Task: estimate the PBEsol result for Cd2Cr2C [P-3m1].
Answer: unit cell volume 67.50 Å³, number of atoms in the cell 5 and volume per atom 13.50 Å³